Computed values

HfPdNi2Ge2 (#99) ((001)-plane biaxial strain: +1%) was studied in PBEsol (remark: doubtful), where its unscreened plasma frequency along c equals 2.778 eV.